DFT results

Formula & Space group & Functional & Energy above hull (E_hull) [meV atom⁻¹] & Energy of cohesion [eV per atom] & Electronic density of states at the Fermi level N(EF) [per eV per atom] & Sommerfeld constant without mass enhancement [mJ/(mol K²)] & Mass density [g/cc] & Formation energy per atom including spin-orbit coupling [eV per atom] \\
\hline
Zn₇IrCa₂ & P-4m2, No. 115 & r2SCAN & 65 & 2.44 & 0.36 & 8.5 & 6.74 & -0.272 \\